Simulation summary

hexagonal Au8In3Bi (P-6m2, no. 187) was studied in vdW-DF-C09, where its volume of the conventional unit cell equals 236.1 Å³, its number of atoms in the cell equals 12 and its volume per atom equals 19.68 Å³.
Within r2SCAN, tetragonal Na2RhP2 (P4/mbm, no. 127) is found to have a cell volume of 170.3 Å³ and a number of atoms in the cell of 10.
orthorhombic Au2O3 (Fdd2, no. 43) was studied in r2SCAN, where its conventional cell volume equals 531.3 Å³, its number of formula units Z equals 8 and its volume per atom equals 13.28 Å³.
Within PET-OMAD-S (machine-learned potential), monoclinic Ge5Si3 (Cm, no. 8) is found to have a volume of the unit cell of 691.5 Å³ and a number of formula units Z of 4.
Within r2SCAN, monoclinic KFe2Se2 (C2/m, no. 12) is found to have a cell volume (10 atoms) of 214.0 Å³.
L10 CoPt (P4/mmm, no. 123) was studied in LDA, where its unit cell volume (Z = 1) equals 25.25 Å³.
orthorhombic MgSeO4 (Cmcm, no. 63) was studied in r2SCAN+U+rVV10, where its volume of the unit cell equals 284.6 Å³ and its number of formula units Z equals 4.
Within Stillinger-Weber (force field), trigonal Hg2STe (P3m1, no. 156) is found to have a conventional cell volume of 116.1 Å³, a number of formula units Z of 1 and a volume per atom of 29.02 Å³.